Computed values

1. MgLa2NiIn [P4/mmm]: HSE12s volume of the unit cell (Z = 1) 141.4 Å³
2. TaTi2Cr3P3 [Amm2]: r2SCAN volume of the unit cell 230.2 Å³, number of formula units Z 2